Computed values

Boltzmann equation in PBEsol gives Cd3BeO4 (cadmium beryllium oxide) in I-42m (temperature: 300) a mean lattice thermal conductivity at 300 K by the Boltzmann equation in PBEsol of 6.19 W/(m K), a lattice thermal conductivity in its worst direction at 300 K by the Boltzmann equation in PBEsol of 5.02 W/(m K), a ratio of the best direction's lattice thermal conductivity to the worst's at 300 K by the Boltzmann equation in PBEsol of 1.35, a mean width of the phonons, as a share of their frequency, at 300 K by the Boltzmann equation in PBEsol of 1.81 % and a share of the lattice thermal conductivity that is tunnelling between modes at 300 K by the Boltzmann equation in PBEsol of 2.77 %.

r2SCAN gives Hf2Ta4W7 in R-3m a formation energy of -0.1 eV per atom.